Simulation summary

| Compound | Symmetry | System | Method | Remark | Result |
|---|---|---|---|---|---|
| BiSc3S6 | P2_1/m | free carriers (electrons) | r2SCAN with spin–orbit coupling | - | highest power factor over relaxation time (300 K) 4.5 ×10¹⁰ W/(m K² s); highest power factor over relaxation time (600 K) 7.5 ×10¹⁰ W/(m K² s); highest power factor over relaxation time (900 K) 8.1 ×10¹⁰ W/(m K² s) |
| LiMoO2(PO4) | P21/c | at 300 K | DFT (r2SCAN) | - | lattice thermal conductivity (a) 1.8 W/(m K); lattice thermal conductivity (b) 1.2 W/(m K); lattice thermal conductivity (c) 1.4 W/(m K) |
| BaNi2Ge | Pmmn | - | DFT (r2SCAN) | - | formation energy -0.39 eV/atom |
| WSb2S | C2/m | - | DFT (r2SCAN) | metallic, and in good metals electrons carry most of the heat | bulk over shear modulus 1.63; longitudinal sound speed 3.57 km/s; transverse sound speed 2.07 km/s; mean sound speed 2.30 km/s; Debye temperature 236 K; minimum lattice thermal conductivity 0.51 W/(m K) |
| AgGa2PSe2 | I-4m2 | - | PET-OMat-S (machine-learned potential) | - | volume 24.1 Å³/atom |
| PuCl4 | Cmmm | - | r2SCAN+rVV10 | - | mean Bader basin volume (Pu) 18.4 Å³; mean Bader basin volume (Cl) 31.0 Å³ |
| NaAlGe | P4/nmm | - | DFT (r2SCAN) | may be too low, without LO-TO splitting | highest phonon frequency 356 cm-1 |
| Bi2SeS2 | R-3m | - | r2SCAN+rVV10 shifted to the HSE06 gap | - | refractive index at 589 nm (across c) 4.96; refractive index at 589 nm (along c) 4.61 |
| GaBNAs | P-6m2 | -3% biaxial strain in the (0001) plane, other dimensions held | r2SCAN+D3(BJ) | - | energy relative to the unstrained cell 54.88 meV/atom; mean in-plane stress, positive in tension -19.51 GPa |
| TiZn2Si | P4/mmm | - | PBEsol+DMFT | - | calculated band gap 0.00 eV |
| BaHfSe3 | Pnma | no spin | r2SCAN+rVV10 | - | calculated band gap 0.69 eV |
| LiBiSi2O6 | C2/c | (110) surface | DFT (r2SCAN) | - | surface ionization energy 7.82 eV |
| Na3Dy2(BO3)3 | Amm2 | - | hybrid DFT (HSE06) | 4f levels left out | calculated band gap 5.64 eV |
| ZrCoPt2 | P4/mmm | - | DFT (r2SCAN) | - | states at the Fermi level per eV per atom of its element (Zr 4d) 0.18; states at the Fermi level per eV per atom of its element (Co 3d) 0.46; states at the Fermi level per eV per atom of its element (Pt 5d) 0.12 |
| In2SiTe | I-42d | at 300 K | r2SCAN+rVV10 | - | frequency below which heat is carried in 100 nm grains (50%) 44 cm-1; frequency below which heat is carried in 100 nm grains (90%) 100 cm-1 |
| Bi14O16(SeO4)5 | C2 | Li_i defect, in equilibrium with the phases into which the crystal would decompose | r2SCAN with HSE06 band edges | further charges may be stable | formation energy with Fermi level in mid gap 1.54 eV |
| Al0.375Ga0.625N/Al0.1875Ga0.8125N heterojunction on GaN(0001) | - | - | HSE06 with spin–orbit coupling | - | electron barrier from the first layer into the second -0.220 eV; calculated first layer's gap 3.881 eV; calculated second layer's gap 3.572 eV |
| Im-3m W(110) on P-3m1 Sc2C(0001), fit 3 | - | - | r2SCAN+rVV10 | - | shortest distance across 2.83 Å; contact potential 0.832 eV |
| ZrMo2O8 | P-3m1 | at 1.5 GPa | HSE06+BSE | - | binding energy of the lowest direct exciton 1.063 eV; energy of the lowest bright exciton 3.630 eV; refractive index at 589 nm with excitons 2.281 |
| (O2)PdF5 | P1 | - | r2SCAN+rVV10 | - | magnetisation 0.11 T; spin polarisation at Fermi level 46 % |
| BiO(IO3) | Pca21 | O vacancy, site 4a at 0.12 0.22 0.39, in equilibrium with the phases into which the crystal would decompose | r2SCAN+rVV10 with HSE06 band edges | further charges may be stable | formation energy with Fermi level in mid gap 1.47 eV |
| C10H12N2O5S | P2_1 | - | r2SCAN+rVV10 | - | electron effective mass 3.20 m_e |
| HgF | I4/mmm | - | r2SCAN+rVV10 | - | elastic constant (C11) 51.8 GPa; elastic constant (C12) 37.0 GPa; elastic constant (C13) 56.1 GPa; elastic constant (C33) 215 GPa; elastic constant (C44) 13.2 GPa; elastic constant (C66) 22.0 GPa |
| VO(AsO4) | P21/c | at 300 K | r2SCAN+rVV10 | - | frequency below which heat is carried in 100 nm grains (50%) 86 cm-1; frequency below which heat is carried in 100 nm grains (90%) 301 cm-1 |
| Ag5Zn2Ga4 | P-1 | - | DFT (r2SCAN) | - | density of states within about 0.4 eV of the Fermi level 0.260 states/eV per atom |
| EuCu4Al8(101) surface | I4/mmm | half a layer of Al termination above EuCu2Al2 | DFT (r2SCAN) | - | work function 3.85 eV |
| RbSrPuCl6 | P-31c | - | r2SCAN+rVV10 | - | sizes of spin moments (with spin-orbit coupling, Pu) 4.55 μB; net spin moment (with spin-orbit coupling) 4.86 μB per formula unit |
| AlPSe4 | P-42c | - | r2SCAN+rVV10 | - | mean phonon frequency (Al) 309 cm-1; mean phonon frequency (P) 373 cm-1; mean phonon frequency (Se) 137 cm-1 |
| La2Rh2In | P4/mbm | (100) surface, 3.8 Å film | PBEsol+DMFT | - | largest lasting moment of a d shell in the paramagnet 0.053 μB; largest instantaneous moment of a d shell 1.198 μB; mass enhancement of the quasiparticles 1.027 |
| PtRhTe6 | R-3 | - | r2SCAN+rVV10 | - | width of hyperbolic range 0.00 eV; mean interband ε2 from 800 to 2500 nm 41 |
| Sr2SnSe3 | Immm | - | r2SCAN+rVV10 | - | volume 29.4 Å³/atom |
| ordered Ga0.875Al0.125P | F-43m | Cr_Ga defect, site 4a at 0 0 0 | hybrid DFT (HSE06) | - | transition level above valence band (+1/0) 0.24 eV; transition level below conduction band (+1/0) 2.03 eV; transition level above valence band (0/-1) 1.11 eV; transition level below conduction band (0/-1) 1.16 eV; transition level above valence band (-1/-2) 2.04 eV; transition level below conduction band (-1/-2) 0.23 eV |